Simulation summary

When the (001) surface of BaYAgSe3 (space group Cmcm) (terminated by a half-occupied layer of BaAgSe, with Se beneath, from the bulk band edges) is calculated with HSE06 hybrid DFT, the surface EA is 2.85 eV.